1. crystalline Ir3Au electrode on a-Al2O3: r²SCAN with HSE06 band edges (remark: a learned potential made the glass; doubtful) hole barrier height 3.215 eV
2. SrMnF4(001) surface (I41/a), terminated by 2 F over SrMn, from the bulk band edges: r²SCAN+U E_vac − E_VBM 7.1 eV
3. Sr2SI2 (P-3m1): rVV10 bulk elastic modulus 22 GPa
4. HfO2 (110) (Fm-3m) on a ScAl3N4 (010) (Cm) [wurtzite (11-20)] substrate: r²SCAN+rVV10 work of separation W_sep 2.17 J/m², minimum interfacial distance 1.78 Å, interface dipole Δ -0.48 eV
5. ZnInSbO5 (Cmc21): the study of doping limits (r²SCAN, against HSE06's band edges) p-type pinning energy relative to the VBM 1.86 eV, n-type doping limit below the conduction band minimum -0.13 eV
6. SnGeSi2O8 (C2/m): r²SCAN50 theoretical lowest direct band-gap energy E_dir 8.468 eV
7. Sc3In3UTe8 (R-3m): r²SCAN+rVV10 maximum ρλ over the transport axes 124 ×10⁻¹⁶ Ω m², transport spin polarization Pt 6 %
8. C5H5Cl2N3 (Iba2): HSE06 theoretical VBM–CBM gap 3.7 eV
9. Li3MnV(P2O7)2 (P1): r²SCAN+U volume magnetization μ0M 0.30 T
10. ThO2 (110) (Fm-3m)/ZrGeTe4 (010) (Cmc21) interface: r²SCAN+rVV10 with HSE06 band edges valence band lineup (ThO2 measured from ZrGeTe4) -1.46 eV, conduction band lineup (ThO2 measured from ZrGeTe4) 3.93 eV
11. Nb3Ge (110) (Pm-3n) on a PbSe (110) (Fm-3m) substrate: r²SCAN+rVV10 minimum interfacial distance 2.55 Å, interface dipole Δ -0.515 eV
12. ZrNiIrIn (F-43m): r2SCAN density of states at the Fermi energy including spin-orbit interaction 0.20 per eV per atom
13. YBiIrSe5 (P21/m): r²SCAN+rVV10 mass density 7.22 g/cm3, formation energy ΔEcp relative to the most competing phases 54 meV per atom, cohesive energy 4.42 eV/atom
14. Al2SnO(BO3)2 (R32), holes: r²SCAN + spin-orbit coupling (remark: The holes are so heavy that they may hop rather than move in bands, which the calculation assumes) S at carrier concentration 1e+18 cm⁻³ and T = 300 K 793 uV/K, S at carrier concentration 1e+19 cm⁻³ and T = 300 K 594 uV/K, S at carrier concentration 1e+20 cm⁻³ and T = 300 K 396 uV/K, S at carrier concentration 1e+21 cm⁻³ and T = 300 K 196 uV/K
15. LiThAlSi2 (I-4m2): r2SCAN wavelength of the dip in R(λ) 430 nm, reflectance at the dip 49 %
16. Al2AsSb (R-3m), Sn substituting for Sb, 1 in 13: r2SCAN density of states within about 0.4 eV of the Fermi energy 0.311 states/eV per atom